When monoclinic NaTiSe$_{4}$ (space group P2$_{1}$/c) is calculated with DSH, the calculated band gap is 1.95 eV.

When the (10-11) surface of Sr6CaSn(BO3)6 (space group R-3) (ending in O over B, from the bulk band edges) is calculated with DFT-r2SCAN, the surface IP is 6.72 eV.

When orthorhombic IrGe$_{2}$ (space group Pnnm) is calculated with DFT-r2SCAN, the Ir 5d projected DOS at the Fermi level (states/eV per Ir atom) is 0.29, the Ge 4s projected DOS at the Fermi level (states/eV per Ge atom) is 0.032 and the Ge 4p projected DOS at the Fermi level (states/eV per Ge atom) is 0.36.

We ran r2SCAN+rVV10 on triclinic C$_{13}$H$_{11}$FeNO (space group P$\bar{1}$) and found that its E_above_hull is 240 meV/atom, its cohesion energy is 5.15 eV/atom and its theoretical density is 1.68 g/cm³.

We ran DFT-r2SCAN on orthorhombic La$_{5}$YIn$_{6}$ (space group Immm) and found that its shear modulus μ is 21.6 GPa, its Young's modulus E is 57.0 GPa, its negative ratio of transverse to axial strain is 0.32, its theoretical density is 6.76 g/cm³, its bulk modulus B is 52.7 GPa and its universal elastic anisotropy (A$_{U}$) is 4.0.

When C40 TaSi$_{2}$ (space group P6$_{2}$22) is calculated with DFT-r2SCAN, the compressive thermal stress along a per unit temperature rise in a fixed cell at 300 K is 3.9 MPa/K, the thermal pressure coefficient along the b axis at 300 K is 3.9 MPa/K and the temperature derivative of thermal pressure in the c direction at 300 K is 4.7 MPa/K.

When hexagonal Cr$_{2}$GaC (space group P6$_{3}$/mmc) is calculated with DFT-r2SCAN, the mean vibrational wavenumber of the Cr sublattice is 257 1/cm, the mean vibrational wavenumber of the Ga sublattice is 143 1/cm and the mean vibrational wavenumber of the C sublattice is 618 1/cm.

When tetragonal MgZrZn$_{2}$ (space group P4/mmm) is calculated with WC, the calculated band gap is 0.00 eV.

We ran DFT-r2SCAN on double perovskite Ca$_{2}$ScNbO$_{6}$ and found that its rms displacement of Ca along the a axis at 298 K is 0.083 Å, its rms displacement of Ca along the b axis at 298 K is 0.080 Å, its rms thermal displacement of Ca atoms parallel to c at 298 K is 0.088 Å, its rms displacement of Sc along the a axis at 298 K is 0.064 Å, its rms displacement of Sc along the b axis at 298 K is 0.062 Å and its rms thermal displacement of Sc atoms parallel to c at 298 K is 0.065 Å.

When monoclinic TaNbSi$_{4}$ (space group Cm) is calculated with PET-MAD-S 1.6 (machine-learned potential), the min. optical phonon freq. at Γ (imag. as negative) is 113.8 1/cm.

When tetragonal NbMoWAl (space group P4/mmm) (superlattice, 1/1 stacking) is calculated with DFT-PBEsol, the bulk modulus B$_{0}$ is 218 GPa.

We ran r2SCAN+rVV10 on tetragonal NdHf$_{3}$S$_{6}$ (space group I4$_{1}$/amd) and found that its bulk modulus B$_{0}$ is 76 GPa.

When alpha-GdB$_{3}$O$_{6}$ (600 K) is calculated with DFT-r2SCAN, the median heat-carrier speed in the least thermally conductive direction is 2.4 km s⁻¹ and the median lifetime of phonons carrying heat along the worst-conducting direction is 1.6 ps.

We ran DFT-r2SCAN on CuGaZrS3 (space group Cmcm) and found that its Bader partial charge averaged over Cu sites is 0.44 e, its Bader partial charge averaged over Ga sites is 0.71 e, its Bader partial charge averaged over Zr sites is 2.13 e and its Bader partial charge averaged over S sites is -1.10 e.

We ran r2SCAN+rVV10 on recoil-free γ-ray resonance absorption by antimony-121 in rhombohedral GeSb$_{2}$Te$_{4}$ (space group R3m) and found that its site-averaged isomer shift δ$_{IS}$ (rel. to InSb) is -5.97 mm/s.

We ran DFT-HSE06 on LaAsSe3 (space group Pna21) and found that its calculated band gap is 1.59 eV.